Calculated properties

At the r²SCAN+rVV10 with HSE06 band edges level, a native Tl interstitial (Tl(i)) in LiTlS [#129] (remark: further charges may be stable) shows an emission linewidth at 300 K for hole capture by the -1 charge state of 0.28 eV.